Na2LiAlH6 (space group Fm-3m) / PET-OMAD-S (machine-learned potential) / volume of the conventional unit cell 387.3 Å³ / number of atoms in the cell 40 / volume per atom 9.683 Å³
rhombohedral Ca₄VO₅ (space group No. 166) / DFT-r2SCAN / volume of the conventional unit cell (hexagonal axes) 770.4 Å³ / number of atoms in the cell 60
ScTaP2 (space group R-3m) / DFT (LDA) / volume of the conventional unit cell (hexagonal axes) 196.1 Å³ / number of formula units Z 3
monoclinic SiB₄O₈ (space group No. 5) / DFT-r2SCAN / volume of the conventional unit cell 210.9 Å³ / number of atoms in the cell 26
tetragonal WReO₆ (space group No. 123) / DFT-r2SCAN / volume of the conventional unit cell 107.3 Å³ / number of formula units Z 1 / volume per atom 13.41 Å³
orthorhombic LaMnHfO₅ (space group No. 55) / r2SCAN+U / volume of the conventional unit cell (32 atoms) 428.5 Å³ / volume per atom 13.39 Å³
cubic GaAl₃O₆ (space group No. 206) / DFT-HSE06 / volume of the conventional unit cell (80 atoms) 722.4 Å³ / volume per atom 9.030 Å³
tetragonal Sr₂B₂O₅ (space group No. 125) / DFT-r2SCAN / volume of the conventional unit cell (Z = 2) 214.7 Å³ / volume per atom 11.93 Å³
rhombohedral Li₃LaO₃ (space group No. 148) / HSEsol / volume of the conventional unit cell (hexagonal axes) 509.5 Å³ / number of formula units Z 6
SrNiAl2 (space group Cmcm) / DFT-PBEsol / volume of the conventional unit cell (Z = 4) 323.5 Å³
orthorhombic BaNiF₄ (space group No. 36) / RPBE / volume of the conventional unit cell (Z = 4) 387.4 Å³ / volume per atom 16.14 Å³
hexagonal InGaS₂ (space group No. 187) / optB88-vdW / volume of the conventional unit cell 197.8 Å³ / number of formula units Z 2
rhombohedral SnBiSbSe₄ (space group No. 160) / optB86b-vdW / volume of the conventional unit cell (hexagonal axes) 582.0 Å³ / number of formula units Z 3
rhombohedral GeSiCSn (space group No. 160) / DFT-PBE / volume of the conventional unit cell (hexagonal axes) 455.1 Å³ / number of formula units Z 6
orthorhombic KNa₂P (space group No. 59) / DFT-HSE06 / volume of the conventional unit cell 224.7 Å³ / number of atoms in the cell 8
monoclinic K₃Ac₂Te₄I (space group No. 11) / r2SCAN+rVV10 / volume of the conventional unit cell (20 atoms) 985.6 Å³